DFT results

F6Rb3Y (space group Fm-3m, #225) by PBE -> magnetic moment 0.00 μB per atom
Cl8CrTi (space group F-43m, #216) by PBE -> magnetic moment 0.20 μB per atom
Nb4Ti (space group I4/m, #87) by r²SCAN -> magnetic moment 0.00 μB per atom
CuK4O4 (space group I4/m, #87) by r2SCAN+rVV10 (remark: the magnetic order is undecided) -> magnetic moment 0.11 μB per atom